When AlB$_3$Sb$_4$ (P$\bar{6}$m2, hexagonal) is calculated with PBE+D3(BJ), the cell volume V is 168.8 Å³ and the number of atoms in the cell is 8.
When MgZrH$_6$ (R$\bar{3}$m, rhombohedral) is calculated with PBE, the cell volume V (hexagonal axes) is 168.5 Å³ and the number of formula units Z is 3.
When RbBaSb (P6$_3$/mmc, hexagonal) is calculated with PBEsol, the cell volume V (Z = 2) is 237.6 Å³.
When BaMg$_4$Ge$_3$ (P4/mmm, tetragonal) is calculated with r2SCAN, the cell volume V is 187.4 Å³ and the number of atoms in the cell is 8.
We ran r2SCAN+rVV10 on Ag2HgSI2 (Cmc21) and found that its cell volume V (24 atoms) is 735.4 Å³.
We ran r2SCAN+rVV10 on Mg$_5$Si$_2$Te (P4/nmm, tetragonal) and found that its cell volume V is 381.1 Å³ and its number of atoms in the cell is 16.
We ran r2SCAN on BiSc$_3$(BO$_3$)$_4$ (R3, rhombohedral) and found that its cell volume V (hexagonal axes) is 659.4 Å³ and its number of formula units Z is 3.
We ran rev-vdW-DF2 on BiNS$_2$F$_6$ (Cmmm, orthorhombic) (remark: doubtful: two programs disagree under rev-vdW-DF2) and found that its cell volume V (Z = 2) is 346.2 Å³ and its volume per atom is 17.31 Å³.
We ran r2SCAN on YFeC (P4$_2$/mmc, tetragonal) and found that its cell volume V (Z = 2) is 95.82 Å³ and its volume per atom is 15.97 Å³.
We ran MACE-MPA-0 (machine-learned potential) on TiRu4SiGe2 (Pmmm) and found that its cell volume V is 108.6 Å³ and its number of atoms in the cell is 8.
We ran r2SCAN on Mg$_2$NiZn$_2$ (C2/c, monoclinic) and found that its cell volume V (20 atoms) is 315.8 Å³ and its volume per atom is 15.79 Å³.
We ran r2SCAN on Sr2RhTaO6 (C2/m) and found that its cell volume V (20 atoms) is 250.2 Å³.
When Zr2Ru3Sb2 (R3m) is calculated with r2SCAN+rVV10, the cell volume V (hexagonal axes) is 383.0 Å³, the number of atoms in the cell is 21 and the volume per atom is 18.24 Å³.
We ran r2SCAN+D4 on CdCl2 (R-3m) and found that its cell volume V (hexagonal axes) is 225.8 Å³, its number of atoms in the cell is 9 and its volume per atom is 25.09 Å³.
When K$_3$PO$_4$ (tripotassium phosphate) (Pnma, orthorhombic) is calculated with r2SCAN, the cell volume V (Z = 4) is 536.0 Å³.
We ran PET-OMat-S (machine-learned potential) on Ag4TeSeS4 (Cm) and found that its cell volume V is 405.7 Å³ and its number of formula units Z is 2.
We ran PET-MAD-S 1.6 (machine-learned potential) on HfTiGe2 (Amm2) and found that its cell volume V is 137.0 Å³ and its number of formula units Z is 2.
We ran r2SCAN+rVV10 on LiSc$_2$I$_6$ (P$\bar{1}$, triclinic) and found that its cell volume V (Z = 2) is 619.7 Å³.
We ran r2SCAN+U on Mg2MnSbO6 (P1) and found that its cell volume V is 107.3 Å³, its number of formula units Z is 1 and its volume per atom is 10.73 Å³.
We ran r2SCAN on Rb$_3$KMo$_2$O$_8$ (P$\bar{3}$m1, trigonal) and found that its cell volume V (14 atoms) is 280.1 Å³ and its volume per atom is 20.01 Å³.
We ran PBEsol on InAl$_2$P$_2$Sb (P3m1, trigonal) and found that its cell volume V (Z = 1) is 146.9 Å³ and its volume per atom is 24.48 Å³.
When La$_4$Pt$_2$Ag$_5$ (P2/m, monoclinic) is calculated with r2SCAN, the cell volume V is 276.2 Å³ and the number of atoms in the cell is 11.
When Sr$_2$NH (strontium nitride hydride) (P$\bar{3}$m1, trigonal) is calculated with r2SCAN, the cell volume V is 78.71 Å³ and the number of formula units Z is 1.
We ran r2SCAN+D3(BJ)-ATM on SnSiO4 (F-43m) and found that its cell volume V is 531.5 Å³ and its number of formula units Z is 4.
When Zr$_2$Zn (I4/mmm, tetragonal) is calculated with PBEsol, the cell volume V (Z = 2) is 118.1 Å³ and the volume per atom is 19.68 Å³.
We ran r2SCAN+rVV10 on K$_3$SbSe$_3$ (P2$_1$3, cubic) and found that its cell volume V (28 atoms) is 915.6 Å³.
When beta-nickel monoaluminide is calculated with TPSS, the cell volume V (2 atoms) is 23.64 Å³ and the volume per atom is 11.82 Å³.
We ran RPBE on WSi (P$\bar{6}$m2, hexagonal) and found that its cell volume V (2 atoms) is 30.40 Å³.
We ran r2SCAN on Cu$_2$GaGe (P$\bar{3}$m1, trigonal) and found that its cell volume V (72 atoms) is 1115 Å³.
We ran r2SCAN on NaB$_2$PO$_6$ (P2$_1$, monoclinic) and found that its cell volume V is 194.2 Å³, its number of atoms in the cell is 20 and its volume per atom is 9.710 Å³.
When MgCu$_2$ (Fd$\bar{3}$m, cubic) is calculated with EAM (force field), the cell volume V is 365.0 Å³ and the number of atoms in the cell is 24.
We ran LDA on Hf$_2$BTe (R$\bar{3}$m, rhombohedral) and found that its cell volume V (hexagonal axes) is 215.6 Å³, its number of atoms in the cell is 12 and its volume per atom is 17.97 Å³.